## LiTl3O2 (C2/m, #12)
r2SCAN + spin-orbit coupling results
valence-band spin-splitting energy: 0.00 meV
linear spin-splitting coefficient for holes: 0.00 eV Å
magnitude of the conduction-band spin splitting: 0.00 meV
linear spin-splitting coefficient of the conduction band: 0.00 eV Å

## BiAlO3 (Cc, #9)
the RPA on the rivals' mixture (on r2SCAN's orbitals) results
RPA energy relative to competing phases: 73 meV per atom

## LiBr(100) [Fm-3m] with a CaWO4(001) [I4_1/a] overlayer
r2SCAN+rVV10 results
separation work: 0.752 J/m2
smallest cross-interface atomic separation: 1.95 Å
interface dipole potential: 0.0901 eV

## Ge4Si(100) (C2/m, #12), film thickness: 11.5 Å, termination: H
HSE06@PBE results
CBM depth below vacuum: 3.3 eV

## Pb0.733Cr0.267Te (Fm-3m, #225), chemically disordered alloy
r2SCAN+rVV10 results
mean nearest-neighbor Pb–Te bond distance: 3.23 Å
mean nearest-neighbor Cr–Te bond distance: 2.98 Å

## AgCd2InS4 (Cm, #8)
HSE06 results
high-frequency dielectric constant ε∞: 5.52
refraction index: 2.35
birefringence magnitude: 0.019
reflectivity below the band gap: 0.162
electronic polarizability: 28.3 Å³ per formula unit

## C26H16O2 (P2_1/c, #14), at 0.5 gigapascals
r2SCAN+D4 results
remark: doubtful: the cell isn't fully relaxed
hole effective mass (harmonic mean over directions): 1.744 m_0

## In4Sn3O12 (P1, #1)
r2SCAN + spin-orbit coupling results
valence-band spin-splitting energy: 0.00 meV
magnitude of the conduction-band spin splitting: 0.00 meV

## Ba2Au4Ge3As (P-4m2, #115)
r2SCAN results
ε″ (interband, 3 eV): 11
ε″ (interband, 5 eV): 7.2

## Be2SnGeP4 (I-4, #82), H interstitial (H_i)
r2SCAN with HSE06 band edges results
(1−/1+) defect level above the top of the valence band: 1.31 eV
(1−/1+) defect level below the bottom of the conduction band: 0.32 eV

## Li2Sc4HfV2N8 (P3m1, #156), double counting: fixed, bands: r2scan, kelvin: 600
r2SCAN+DMFT at 600 K with a fixed double counting, paramagnetic results
DMFT bandgap Eg in the PM phase: 0.0 eV
largest PM-state long-lived site magnetic moment along one axis calculated with DMFT: 0.81 μB
largest single-axis instantaneous local moment from dynamical mean-field theory: 1.89 μB

## Bi2GaS4I (C2/m, #12)
HSE06 results
theoretical electronic band gap: 2.1 eV

## La2Ni4Si3P (P4mm, #99)
r2SCAN results
colour parameter L*: 71
CIELAB a*: 2
yellowness (b*): 2
C* value in CIELAB color space: 3

## film of ThS2(011) [Pnma] on AlAs(110) [F-43m]
r2SCAN+rVV10 with HSE06 band edges results
valence band offset (ThS2 relative to AlAs): -1.04 eV
conduction band offset (ThS2 relative to AlAs): -1.37 eV

## BaZn4Ga2 (Cmmm, #65)
r2SCAN results
Re εr at 633 nm wavelength: -1.7
imaginary relative permittivity (2nk) at 633 nm: 33

## InGa4N5 (Cm, #8)
r2SCAN+rVV10 results
electron effective mass m*: 0.13 m_0